Calculated properties

* HoIrGe2 [Immm]: r2SCAN volume-specific absorption cross-section σ_abs/V of a small sphere in H₂O (400–700 nm) 12 μm²/μm³, volume-specific absorption cross-section σ_abs/V of a small sphere in H₂O (700–1350 nm) 7.4 μm²/μm³
* AgAl2Au7 [I4/mmm, no. 139]: r2SCAN volume-specific absorption cross-section σ_abs/V of a small sphere in H₂O (400–700 nm) 23 μm²/μm³, volume-specific absorption cross-section σ_abs/V of a small sphere in H₂O (700–1350 nm) 1.4 μm²/μm³
* Ga2NTa4 [Pbam, no. 55]: r2SCAN volume-specific absorption cross-section σ_abs/V of a small sphere in H₂O (400–700 nm) 12 μm²/μm³, volume-specific absorption cross-section σ_abs/V of a small sphere in H₂O (700–1350 nm) 4.8 μm²/μm³
* AgIn2Zn [Amm2, no. 38]: r2SCAN volume-specific absorption cross-section σ_abs/V of a small sphere in H₂O (400–700 nm) 6.3 μm²/μm³, volume-specific absorption cross-section σ_abs/V of a small sphere in H₂O (700–1350 nm) 1.6 μm²/μm³
* BiGe3La2Pt4 [P-4m2, no. 115]: r2SCAN volume-specific absorption cross-section σ_abs/V of a small sphere in H₂O (400–700 nm) 21 μm²/μm³, volume-specific absorption cross-section σ_abs/V of a small sphere in H₂O (700–1350 nm) 6.4 μm²/μm³
* Ir6LaSn4 [P-6m2, no. 187]: r2SCAN volume-specific absorption cross-section σ_abs/V of a small sphere in H₂O (400–700 nm) 14 μm²/μm³, volume-specific absorption cross-section σ_abs/V of a small sphere in H₂O (700–1350 nm) 4.5 μm²/μm³
* Ga6In5 [C2/m, no. 12]: r2SCAN volume-specific absorption cross-section σ_abs/V of a small sphere in H₂O (400–700 nm) 4.2 μm²/μm³, volume-specific absorption cross-section σ_abs/V of a small sphere in H₂O (700–1350 nm) 1.2 μm²/μm³
* GaZnZr [Pnma, no. 62]: r2SCAN volume-specific absorption cross-section σ_abs/V of a small sphere in H₂O (400–700 nm) 12 μm²/μm³, volume-specific absorption cross-section σ_abs/V of a small sphere in H₂O (700–1350 nm) 5.4 μm²/μm³
* Y5Pd4Ge6 [Immm]: r2SCAN volume-specific absorption cross-section σ_abs/V of a small sphere in H₂O (400–700 nm) 13 μm²/μm³, volume-specific absorption cross-section σ_abs/V of a small sphere in H₂O (700–1350 nm) 5.4 μm²/μm³
* AuHfInTi [P4mm, no. 99]: r2SCAN volume-specific absorption cross-section σ_abs/V of a small sphere in H₂O (400–700 nm) 18 μm²/μm³, volume-specific absorption cross-section σ_abs/V of a small sphere in H₂O (700–1350 nm) 6.3 μm²/μm³
* AgCuPd6 [P4/mmm, no. 123]: r2SCAN volume-specific absorption cross-section σ_abs/V of a small sphere in H₂O (400–700 nm) 17 μm²/μm³, volume-specific absorption cross-section σ_abs/V of a small sphere in H₂O (700–1350 nm) 3.8 μm²/μm³